Sr5CaAg4Hg2 in C2/m, monoclinic (using the Sr5CaAg4Zn2 cell parameters) was studied in PET-OMat-S (machine-learned potential) (remark: without LO-TO splitting), where its maximum zone-center phonon frequency (no LO-TO splitting) equals 146 1/cm.